Computed values

We ran Boltzmann equation in PET-MAD, on a structure that the potential relaxed and DFT didn't on MgF2 (P42/mnm) (temperature: 300, grain: 20) and found that its ratio of coherences' conductivity κ_C to total lattice thermal conductivity at 300 K (Boltzmann equation, machine-learned force field) is 1.72 %, its four-phonon scattering fraction for heat-carrying phonons at 300 K (BTE, MLIP) is 8.1 %, its cutoff MFP giving half of the total lattice thermal conductivity at 300 K by the BTE with a machine-learned force field is 15.2 nm, its a-axis lattice thermal conductivity at 300 K (BTE, machine-learned potential) is 19.15 W m-1 K-1, its BTE-calculated LTC along the b axis at 300 K using a machine-learning force field (MLFF) is 19.15 W m-1 K-1 and its MLIP-based BTE lattice thermal conductivity along c at 300 K is 29.85 W m-1 K-1. Experimentally, MgF2 (P42/mnm) has a thermal conductivity of 21 W/(m K) (single crystal, in the basal plane) and a thermal conductivity of 30 W/(m K) (single crystal, along c). When CaMgSn2As4 (I-4) (temperature: 300) is calculated with Boltzmann equation in PET-MAD, on a structure that the potential relaxed and DFT didn't, the ratio of coherences' conductivity κ_C to total lattice thermal conductivity at 300 K (Boltzmann equation, machine-learned force field) is 4.78 %, the four-phonon scattering fraction for heat-carrying phonons at 300 K (BTE, MLIP) is 9.3 %, the cutoff MFP giving half of the total lattice thermal conductivity at 300 K by the BTE with a machine-learned force field is 15.0 nm, the a-axis lattice thermal conductivity at 300 K (BTE, machine-learned potential) is 2.54 W m-1 K-1, the BTE-calculated LTC along the b axis at 300 K using a machine-learning force field (MLFF) is 2.54 W m-1 K-1 and the MLIP-based BTE lattice thermal conductivity along c at 300 K is 1.91 W m-1 K-1. We ran Boltzmann equation in PET-MAD, on a structure that the potential relaxed and DFT didn't on CaGe3Te4 (R3m) (temperature: 300) and found that its ratio of coherences' conductivity κ_C to total lattice thermal conductivity at 300 K (Boltzmann equation, machine-learned force field) is 7.20 %, its four-phonon scattering fraction for heat-carrying phonons at 300 K (BTE, MLIP) is 13.6 %, its cutoff MFP giving half of the total lattice thermal conductivity at 300 K by the BTE with a machine-learned force field is 15.1 nm, its a-axis lattice thermal conductivity at 300 K (BTE, machine-learned potential) is 2.82 W m-1 K-1, its BTE-calculated LTC along the b axis at 300 K using a machine-learning force field (MLFF) is 2.82 W m-1 K-1 and its MLIP-based BTE lattice thermal conductivity along c at 300 K is 2.37 W m-1 K-1.